| crystal | space group | case | functional | remark | result | observed |
|---|---|---|---|---|---|---|
| MgMnF4 | P21/c | - | r²SCAN+U | - | minimum Mg–F interatomic distance 1.98 Å; minimum Mn–F interatomic distance 2.08 Å | - |
| boron subarsenide (AsB₆) | - | - | r²SCAN | - | dE_g/dT at 300 K -0.23 meV/K; zero-point renormalisation (ZPR) of Eg -172 meV; ΔEg at 300 K relative to the static-lattice gap -202 meV; change in band gap from 0 to 300 K -30 meV; average electronic dielectric constant 7.40 | - |
| GaNbO₄ | #12 | point defect Gd_Nb | r²SCAN with HSE06 band edges | - | E_ZPL (electron capture, initial charge -1) 2.50 eV; dFC (electron capture, initial charge state -1) 1.07 eV; mean phonon energy ħω for electron capture at q = -1 56 meV; lower limit on the Huang–Rhys factor for electron capture by a center of charge -1 19.3; classical electron capture barrier for charge state -1 0.48 eV; peak emission energy Eem for electron capture at charge -1 (if radiative) 1.43 eV | - |
| Lu₂O₅Si | #15 | - | SevenNet-l3i5 (machine-learned potential) | - | softest optical mode frequency at q = 0 (negative if unstable) 74.73 cm-1 | - |
| ScTe₂ | #164 | - | r²SCAN+rVV10 | - | ρ 5.50 g cm⁻³; decomposition energy (negative if stable) 160 meV/atom; cohesive energy 4.12 eV per atom; D(EF) 0.60 per eV per atom | - |
| AsCuEu | #194 | - | r²SCAN | - | frequency-pressure slope of the highest phonon mode 5.7 cm-1/GPa; −d ln ω_max/d ln V 1.74; minimum mode Grüneisen parameter γ_min (ω ≥ 50 cm-1) -0.1; bulk modulus (K) 67 GPa | - |
| Ba₄MoO₁₂Pu₃ | #2 | - | r²SCAN+U | - | E_hull 37 meV/atom; ρ 8.05 g cm⁻³ | - |
| As₂CaGa₂O₇ | #155 | - | GGA-PBEsol | - | directionally averaged hole effective mass (harmonic mean) 2.871 m_0 | - |
| ClH₂O₂Tb | #11 | - | r²SCAN | - | electron m* at 7° relative to [101] 0.78 m_0; conduction-band effective mass along b 0.95 m_0; electron m* at 11° relative to [101̄] 1.9 m_0 | - |
| MgInGaTe4 | I-4 | - | r²SCAN + SOC | - | electrical conductivity per relaxation time σ/τ of the undoped material at 900 K 0.00072 ×10¹⁸ per Ω m s | - |
| AuSb₂Y | #129 | - | r²SCAN | - | interband ε2 at 0.5 eV 32; interband ε2 at 0.75 eV 23; interband ε2 at 1 eV 18; interband ε2 at 1.25 eV 20; interband ε2 at 1.5 eV 24; interband ε2 at 2 eV 24 | - |
| CuAu-ordered GaAs₀.₅P₀.₅ | #115 | point defect As_Ga, growth conditions giving the lowest defect formation energy | r²SCAN with HSE06 band edges | further charges may be stable | E_form (EF at midgap) 1.69 eV | - |
| S₄Y₂Zn | #227 | calculated at 600 K | r²SCAN | - | median free path ℓ of the phonons that carry heat 61 nm; v_median of heat-carrying phonons 2.7 km/s; median relaxation time τ of the heat carriers 21 ps | - |
| CaIr2Ge2 | I4/mmm | - | r²SCAN | - | avg. Bader vol. (Ca) 13.2 Å3; avg. Bader vol. (Ir) 21.6 Å3; avg. Bader vol. (Ge) 16.6 Å3 | - |
| Zr3Al3N | Fd-3m | - | r²SCAN | - | unscreened free-electron (Drude) plasma energy 2.44 eV; lowest plasmon energy 16.91 eV; solar absorptance of an opaque sample 46 %; luminous transmittance of a 10 nm thick film 27 %; mean imaginary dielectric constant ε₂ due to interband transitions at wavelengths of 800 to 2500 nm 37 | - |
| C₂CaCrMn | #119 | - | r²SCAN | - | elastic tensor component C11 255 GPa; elastic tensor component C12 65.4 GPa; elastic tensor component C13 42.7 GPa; elastic tensor component C33 165 GPa; elastic tensor component C44 14.8 GPa; elastic tensor component C66 137 GPa | - |
| Ir4Cu3Al | I4/mmm | - | PET-OMAD-S (machine-learned potential) | - | single-crystal elastic constant C44 147.1 GPa; Voigt-Reuss-Hill Poisson ratio ν_VRH 0.339; polycrystalline longitudinal sound velocity 4.771 km/s; transverse elastic wave velocity in the polycrystal 2.353 km/s; ΘD (elastic) 336.0 K | - |
| bcc Fe | #229 | - | r²SCAN | - | saturation magnetization 2.62 T; spin polarisation P(EF) -66 % | saturation magnetisation = 2.2 T (bcc) |
| Al₂BiSb | #122 | - | r²SCAN+rVV10 | - | E_hull 14 meV/atom; cohesive energy 3.31 eV per atom; ρ 5.24 g cm⁻³; E_form (SOC) -0.083 eV per atom | - |
| LaSn₂ | #65 | - | PBEsol + SOC | - | λep 0.53; relative contribution of the three lowest phonon branches to λ 36 %; SC transition temperature (Tc) 0.84 K; superconducting critical temperature Tc (anisotropic calculation) 0.90 K; Tc (McMillan) 0.98 K; superconducting transition temperature from the Allen–Dynes formula 1.0 K | - |
| HfOs₂ Laves phase | - | - | r²SCAN | - | interband ε2 at 3 eV 18; interband ε2 at 5 eV 12 | - |
| CaMgS₂ | #166 | - | r²SCAN | - | hydrostatic pressure coefficient of the energy gap -36.1 meV/GPa; calculated band-gap deformation potential dE_g/d ln V 2.51 eV; calculated derivative of the smallest direct gap with respect to ln V 0.76 eV; bulk modulus under hydrostatic loading 69.6 GPa | - |
| CaF2 | Fm-3m | La on Ca's site next to Y on Ca's site | PBE0 | the host may rearrange around La_Ca–Y_Ca(0); the host may rearrange around La_Ca(-1) | E_bind (La_Ca′ + Y_Ca• ⇌ (La_Ca–Y_Ca)×, isolated defects minus complex) 0.97 eV | - |
| YTaN2O | Ima2 | - | MACE-MPA-0 (machine-learned potential) | - | softest optical mode frequency at q = 0 (negative if unstable) 72.34 cm-1 | - |